Computed values

When HfTaSe4 [P2/m] is calculated with r²SCAN+rVV10, the states at Fermi level with spin-orbit coupling is 0.35 per eV per atom. When Sn<sub>2</sub>Al<sub>2</sub>Ca<sub>3</sub> [Immm] is calculated with r²SCAN, the plasma frequency is 2.58 eV, the rms Fermi velocity is 5.24 ×10⁵ m/s, the resistivity times mean free path is 40.1 ×10⁻¹⁶ Ω m², the lowest plasma frequency is 1.13 eV, the highest plasma frequency is 3.08 eV and the resistivity times mean free path along best axis is 25.6 ×10⁻¹⁶ Ω m². We ran r²SCAN on CdNaAgSiS<sub>4</sub> [I-4] (fixed AgCuCdSiS<sub>4</sub> cell) (remark: without LO-TO splitting) and found that its highest zone-center phonon frequency is 547 cm⁻¹. When SrReO4Cl [C2/m] is calculated with HSE, the calculated least direct gap is 3.71 eV, the calculated band gap with spin-orbit coupling is 3.47 eV and the calculated least direct gap with spin-orbit coupling is 3.69 eV. When MgNb2O6 [P21/c] is calculated with r²SCAN, the quadrupole coupling size (Nb) is 61.6 MHz and the highest NQR line (Nb) is 9.71 MHz. We ran r²SCAN with HSE06 band edges on interstitial Ti (Ti<sub>i</sub>) in Ti<sub>4</sub>BaO<sub>9</sub> [Pmmn] (remark: further charges may be stable) and found that its unpaired electrons (charge +4) is 0.00, its unpaired electrons (charge +3) is 1, its unpaired electrons (charge +2) is 2, its unpaired electrons (charge +1) is 1 and its unpaired electrons (charge 0) is 0.00. We ran r²SCAN on Au<sub>3</sub>AgY<sub>2</sub> [P4mm] and found that its states at the Fermi level per eV per atom of its element (Y 4d) is 0.57, its states at the Fermi level per eV per atom of its element (Ag 4d) is 0.020 and its states at the Fermi level per eV per atom of its element (Au 5d) is 0.034. We ran r²SCAN on ScYSb [P4/nmm] and found that its bulk modulus is 73 GPa. When interstitial Mg (Mg<sub>i</sub>) in WMg<sub>3</sub>N<sub>4</sub> [Pmn2<sub>1</sub>] is calculated with r²SCAN with HSE06 band edges, the emission width at 300 K (hole capture at charge +1) is 0.63 eV. When holes in CsLaCdTe3 [Cmcm] is calculated with HSE06+SOC, the Seebeck coefficient at 300 K (doping 1e+18 per cm³) is 456 μV/K, the Seebeck coefficient at 300 K (doping 1e+19 per cm³) is 266 μV/K, the Seebeck coefficient at 300 K (doping 1e+20 per cm³) is 124 μV/K and the Seebeck coefficient at 300 K (doping 1e+21 per cm³) is 36 μV/K. When free carriers (electrons) in Al<sub>2</sub>Cu<sub>2</sub>Te<sub>3</sub>Se [C2] is calculated with HSE06+SOC, the Seebeck coefficient at 600 K (doping 1e+18 per cm³) is -398 μV/K, the Seebeck coefficient at 600 K (doping 1e+19 per cm³) is -218 μV/K and the Seebeck coefficient at 600 K (doping 1e+20 per cm³) is -134 μV/K. When SrP [P-62m] is calculated with r²SCAN+rVV10, the bulk modulus is 50 GPa.